Computed values

r²SCAN predicts that Ti5MoRh4 [P4/mmm] has a field gradient Vzz (Mo) of 10.1 ×10²¹ V/m², a field gradient's asymmetry (Mo) of 0.00, a quadrupole coupling size (Mo) of 5.37 MHz and a highest NQR line (Mo) of 1.61 MHz.
r²SCAN+rVV10 gives cubic NaF(100)/cubic BP(110), coincidence cell 2 a work of separation of 0.258 J/m², a shortest distance across of 2.98 Å and an interface dipole of -0.228 eV.
r²SCAN+rVV10 gives CuTlI2Br6 [No. 2] an energy above hull of 73 meV/atom, a cohesive energy of 2.13 eV/atom, a density of 5.31 g/cm³ and a formation energy with spin-orbit coupling of -0.293 eV/atom.
r²SCAN gives AgCuMg4La2 [No. 38] an elastic constant (C11) of 67.2 GPa, an elastic constant (C12) of 40.1 GPa, an elastic constant (C13) of 29.6 GPa, an elastic constant (C22) of 71.4 GPa, an elastic constant (C23) of 37.9 GPa and an elastic constant (C33) of 81.9 GPa.